{"compound": "melt-quenched amorphous silicon lanthanum oxynitride (La/(Si+La) = 0.34, N/(N+O) = 0.26)", "method": "r²SCAN+rVV10", "remark": "a learned potential made the glass; this method failed its lab check; its conductivities tend to be low", "harmonic (Allen-Feldman) thermal conductivity at 600 K [W/(m·K)]": 0.821}